First-principles data

crystal; space group; case; theory; site-averaged isomer shift δIS (rel. to Ir metal) [mm/s]
Sc5HfIr6 intermetallic; No. 71; 193Ir Mössbauer resonance; DFT (r2SCAN); 1.15
scandium vanadium iridium boride (Sc2VIr5B2); No. 127; 193Ir Mössbauer resonance; DFT (r2SCAN); 0.35